Calculated properties

Task: estimate the DFT-r2SCAN result for Cu2Li2S4Ti [No. 121].
Answer: size of the Cu NMR quadrupolar coupling CQ 6.70 MHz, highest zero-field quadrupole resonance frequency of the Cu nuclei 3.45 MHz, Vzz(Ti) 1.36 ×10²¹ V/m², EFG asymmetry (Ti) 0.00, size of the Ti NMR quadrupolar coupling CQ 8.13 MHz and highest zero-field quadrupole resonance frequency of the Ti nuclei 1.74 MHz

Task: estimate the r2SCAN+rVV10 with HSE06 band edges result for a BiScO3(010)/InGaAs2(112) [zincblende (110)] stack.
Answer: valence band discontinuity ΔEv (positive if higher in the film) -2.28 eV

Task: estimate the r2SCAN with spin–orbit coupling result for ordered Ba0.5Ca0.5CO3 [No. 15].
Answer: valence-band spin splitting 0.00 meV, k-linear spin-splitting coefficient of the valence band 0.00 eV Å, conduction band spin-splitting energy 0.00 meV and k-linear conduction-band spin-splitting coefficient 0.00 eV Å

Q: What does r2SCAN+rVV10 with HSE06 band edges give for Fm-3m CsF(110) on Ia-3 Lu2O3(110)?
A: The valence band discontinuity ΔEv (positive if higher in the film) is -2.38 eV and the conduction band discontinuity ΔEc (positive if higher in the film) is -0.746 eV.

Q: What does DFT-r2SCAN give for Bi2CNZr4 [No. 164]?
A: The Im ε_inter at ħω = 3 eV is 13 and the Im ε_inter at ħω = 5 eV is 11.

Task: estimate the r2SCAN+rVV10 shifted to the HSE06 gap result for Na2S4SbTl [No. 114].
Answer: no(589 nm) 2.58 and nc(589 nm) 2.50

Q: What does DFT-r2SCAN give for CaPd(BO3)2 [R-3]?
A: The shear modulus G is 60.9 GPa, the Young modulus is 159 GPa, the Poisson's ratio ν is 0.30, the mass density is 4.16 g/cm^3, the inverse volume compressibility is 126 GPa and the AU is 1.5.

Q: What does r2SCAN+rVV10 give for a film of Pd3S(001) on Dy(10-10)?
A: The work per unit area to separate the interface into two free surfaces is 3.97 J/m^2 and the minimum interfacial distance is 2.48 Å.

Q: What does DFT-r2SCAN give for Ag3Y5 [No. 123]?
A: The number of electrons per f.u. not assigned to any atom is 0.42.

Task: estimate the DFT-r2SCAN result for Ba5O14Sc6 [No. 36] (remark: signs depend on the cell's orientation).
Answer: piezoelectric tensor component e15 -0.26 C/m2, piezoelectric tensor component e24 -0.08 C/m2, piezoelectric tensor component e31 -0.14 C/m2, piezoelectric tensor component e32 -0.17 C/m2 and piezoelectric tensor component e33 -0.14 C/m2

Q: What does DFT-r2SCAN give for Ca2O6TaY [No. 14]?
A: The formation enthalpy is -3.47 eV/atom.

Q: What does DFT-r2SCAN give for CuHfSi4Zr [No. 63]?
A: The Im ε_inter at ħω = 3 eV is 18 and the Im ε_inter at ħω = 5 eV is 14.

Task: estimate the r2SCAN+rVV10 result for Ba5O2P2 [No. 69].
Answer: pressure derivative of the band gap 6.0 meV/GPa, calculated dE_g/d ln V -0.26 eV, calculated logarithmic volume derivative of the minimum direct bandgap -0.28 eV and inverse volume compressibility 42.7 GPa

Task: estimate the r2SCAN+U result for NiGeWO6 [Pbcn].
Answer: mass density 7.46 g/cm^3 and signed distance to the hull of all other phases (positive above) 92 meV per atom

Q: What does DFT-r2SCAN give for Hf2Ir9Zr [No. 123]?
A: The shear modulus G is 167 GPa, the Young modulus is 421 GPa, the Poisson's ratio ν is 0.26, the mass density is 19.6 g/cm^3, the inverse volume compressibility is 297 GPa and the AU is 0.59.

Task: estimate the DFT-r2SCAN result for AuGa3Zr4 [No. 25].
Answer: occupation n_4p per Ga atom 2.5 and DOS-weighted average of E − EF over occupied Ga 4p states -2.34 eV

Task: estimate the DFT-r2SCAN result for O11Pd4Sr4 [No. 6].
Answer: ΔE_hull 93 meV per atom, cohesive energy per atom 4.49 eV/atom and mass density 6.38 g/cm^3

Task: estimate the DFT-r2SCAN result for α-P3N5 [C2/c].
Answer: Psp 0.0 μC/cm2

Task: estimate the MACE-MPA-0 (machine-learned potential) result for CaO6Rh2 [No. 162].
Answer: softest optical mode frequency at q = 0 (negative if unstable) 127.7 cm⁻¹

Task: estimate the DFT-r2SCAN result for Ni3Si [No. 221].
Answer: mean Bader effective charge QB of Ni -0.15 e and mean Bader effective charge QB of Si 0.46 e

Task: estimate the SevenNet-l3i5 (machine-learned potential) result for Cd5CuO6 [No. 157] (remark: without LO-TO splitting).
Answer: highest Γ-point phonon frequency 436 cm⁻¹

Q: What does evGW0@r2SCAN give for GaHSiSr [No. 156]?
A: The calculated smallest valence-to-conduction band gap at the same k-point is 1.836 eV.

Q: What does DFT-r2SCAN give for As2AuHf6 [No. 189]?
A: The occupation n_4p per As atom is 3.7 and the DOS-weighted average of E − EF over occupied As 4p states is -4.23 eV.

Task: estimate the DFT-PBEsol result for BrCl5InLiNa2 [No. 1].
Answer: one-third of the trace of the high-frequency dielectric tensor 2.807 and polarization-averaged long-wavelength refractive index 1.675